Computed values

[r²SCAN+rVV10, Reuss's bound at 300 K] Cd₄Te₃Se (P4̄3m): Reuss bulk modulus at 300 K from dispersion-corrected r2SCAN = 44.4 GPa